| formula | symmetry | method | MLIP-relaxed volume (no DFT relaxation) [A^3/atom] | ΔE_f with both energy and relaxation from an ML potential instead of DFT [eV per atom] | energy relative to competing phases from a machine-learning potential, on a geometry optimized with the potential but not with DFT [meV per atom] |
|---|---|---|---|---|---|
| CrRuB8 | #10 | a learned potential, on a structure that the potential relaxed and DFT didn't | 7.70 | -0.123 | 87 |